DFT results

| Compound | Symmetry | Method | Remark | Result |
|---|---|---|---|---|
| Tl3SbS3 | R3m | SevenNet-0 (machine-learned potential) | - | unit cell volume (hexagonal axes) 632.0 Å³; number of formula units Z 3 |
| YLuTa2O8 | I-4 | HSE06 | - | volume of the conventional unit cell (Z = 2) 291.5 Å³; volume per atom 12.14 Å³ |
| Ca2HfRh4As3 | P-4m2 | r2SCAN | - | volume of the conventional unit cell 182.5 Å³; number of formula units Z 1 |
| Rh2Pd7 | Fmmm | HSE06 | doubtful | conventional cell volume (36 atoms) 533.7 Å³ |